Calculated properties

Calculations on ZrMoP (P-62m) with GGA-PBE yield a V/N of 16.0 Å³ per atom.

Calculations on the (001) surface of SrPd2Si2 (I4/mmm) with r2SCAN+rVV10 yield a γ_surf of 1.34 J/m^2.

With GGA-PBE, we obtain for AlB6 (Pm-3m) a D_calc of 2.14 g/cm3, an energy above the lowest-energy combination of other phases of 351 meV per atom, a crystal binding energy relative to isolated atoms of 5.52 eV per atom and a N(E_F) of 0.40 per eV per atom.

Calculations on fluorite-type GeO2 with PET-OMAD-S (machine-learned potential) yield an E − E_rutile of 657.9 meV per atom.